Calculated properties

formula  space group  theory  energy of mixing from HfSe2I2 and HfSe2Br2 in the C2/m structure [meV/atom]
Hf2Se4IBr3  P1, #1  BEEF-vdW  4.362